AM05 run on Zr2MoPd [P4/mmm], on the lattice of Ti2MoPd finished: calculated band gap = 0.00 eV